Computed values

* C32H30Cl4N4O4 (P-1): r2SCAN+rVV10 E_hull 269 meV per atom, energy of cohesion 4.92 eV per atom, crystal density 1.46 g/cm³
* Rb2Ba3I8 (C2/m): r2SCAN+rVV10 E_hull 98 meV per atom, energy of cohesion 3.43 eV per atom, crystal density 3.65 g/cm³, SOC-corrected formation energy -1.875 eV per atom
* C4H8N2O6U (C2/c): r2SCAN+rVV10 E_hull 283 meV per atom, energy of cohesion 4.82 eV per atom, crystal density 3.41 g/cm³, SOC-corrected formation energy -0.904 eV per atom
* monoclinic SrCuPdF6 (No. 5): r2SCAN+U E_hull 57 meV per atom, crystal density 4.57 g/cm³
* rhombohedral Sr3InAlO6 (No. 167): r²SCAN E_hull 9 meV per atom, energy of cohesion 5.44 eV per atom, crystal density 5.59 g/cm³
* monoclinic GdIn3S6 (No. 11): r²SCAN E_hull 28 meV per atom, energy of cohesion 4.03 eV per atom, crystal density 5.26 g/cm³; vs experiment: GdIn3S6 (orthorhombic, Pbam): density 4.54 g/cm³ (directly measured density)
* monoclinic K4CePu3O12 (No. 12): r2SCAN+U E_hull 47 meV per atom, crystal density 6.45 g/cm³
* monoclinic Na2RuOsO6 (No. 14): r²SCAN E_hull 7 meV per atom, energy of cohesion 4.78 eV per atom, crystal density 6.72 g/cm³, SOC-corrected formation energy -1.425 eV per atom
* tetragonal MgCr5S8 (No. 119): r²SCAN E_hull 19 meV per atom, energy of cohesion 4.17 eV per atom, crystal density 3.48 g/cm³
* γ-CuI (No. 216): r2SCAN+rVV10 E_hull 26 meV per atom, energy of cohesion 2.96 eV per atom, crystal density 5.91 g/cm³, SOC-corrected formation energy -0.152 eV per atom; vs experiment: cohesive energy 2.66 eV per atom (heats of formation), density 5.67 g/cm³ (cubic, 298 K), formation enthalpy -68 kJ/mol (zincblende)
* triclinic C10H9N3 (No. 2): r2SCAN+rVV10 E_hull 256 meV per atom, energy of cohesion 5.06 eV per atom, crystal density 1.34 g/cm³
* BaCa4Te5 (C2/m): r2SCAN+rVV10 E_hull 26 meV per atom, energy of cohesion 4.30 eV per atom, crystal density 4.55 g/cm³, SOC-corrected formation energy -1.930 eV per atom